[PBEsol + SOC] Sc4GeTe3 (Cmmm): intraband plasma frequency Ωp = 3.4 eV, RMS Fermi speed = 0.46 ×10⁶ m/s, sum of the spin-up and spin-down DOS at the Fermi energy = 0.49 per eV per atom, electron–phonon coupling constant λ = 0.28, electron-phonon coupling parameter for transport = 0.33, λtr-weighted median phonon energy = 17 meV
[r2SCAN meta-GGA] tetragonal intermetallic SrMg2CoGa (No. 123): real part of the relative permittivity at 633 nm = 3.4, imaginary part of the dielectric function at 633 nm = 20
[HSE06 hybrid DFT] tetragonal intermetallic MgNi2Ga (No. 123): bulk elastic modulus = 118 GPa
[r²SCAN+rVV10] monoclinic C9H12N4O (No. 4): electron effective mass along b = 2.4 m0, me* at 12° from [10−1] = 8.6 m0, me* at 3° from [101] = 30 m0
[r²SCAN+rVV10] Na3Nb3MoTe8 (P63/mmc): net spin moment = 0.00 μ_B/atom
[SevenNet-0 (machine-learned potential)] tetragonal trinickel tetrasulfide (No. 141), Cr dopant on a Ni site (4-fold site), 1 in 12: ΔE_sub = 0.19 eV
[r²SCAN+rVV10] orthorhombic lanthanum gold nitride La2AuN (No. 62): N_5d(EF) of La in states/(eV·La atom) = 0.59, N_4f(EF) of La in states/(eV·La atom) = 0.058, N_5d(EF) of Au in states/(eV·Au atom) = 0.040, N_2p(EF) of N in states/(eV·N atom) = 0.090
[r²SCAN+rVV10] cubic potassium lithium gadolinium chloride K2LiGdCl6 (No. 225): mean atoms-in-molecules (AIM) basin volume for K = 24.1 Å3, mean atoms-in-molecules (AIM) basin volume for Li = 3.5 Å3, mean atoms-in-molecules (AIM) basin volume for Gd = 15.5 Å3, mean atoms-in-molecules (AIM) basin volume for Cl = 33.6 Å3